Computed values

Formula & Symmetry & Functional & Computed onset above band gap [eV] & Onset of direct absorption at 10 per μm [eV] & Direct absorption at 589 nm [per μm] & Efficiency of an ideal solar cell 0.5 μm thick by direct absorption [%] \\
\hline
tetragonal Ba8H2As4O & I4/mmm & r2SCAN+rVV10 shifted to the HSE06 gap & 0.03 & 2.34 & 7.0 & 31.0 \\